First-principles data

1. NaBiZn2F8 [Cmmm]: r2SCAN principal component of the electric field gradient at the sodium site 0.62 ×10²¹ V/m², η of the EFG at Na 0.88, abs(CQ) for Na 1.57 MHz, highest nuclear quadrupole resonance frequency of sodium 0.879 MHz, principal component of the electric field gradient at the bismuth site 5.86 ×10²¹ V/m², η of the EFG at Bi 0.78
2. hexagonal Ba₂PdAuBi₂ [P6̄m2]: r2SCAN+rVV10 principal component of the electric field gradient at the barium site -1.82 ×10²¹ V/m², η of the EFG at Ba 0.00, abs(CQ) for Ba 10.4 MHz, highest nuclear quadrupole resonance frequency of barium 5.19 MHz, principal component of the electric field gradient at the palladium site 3.43 ×10²¹ V/m², η of the EFG at Pd 0.00